| Compound | Symmetry | Method | Result |
|---|---|---|---|
| LiMnBiO | Pmma | LDA | magnetic moment 0.00 μB per formula unit |
| cubic MgMo2O4 | Fd-3m, #227 | r2SCAN+U | net magnetic moment 0.00 μB/formula unit |